Within an optimally tuned hybrid with spin-orbit coupling, cubic potassium lead oxide K2Pb2O3 in I213 is found to have a calculated bandgap of 2.10 eV.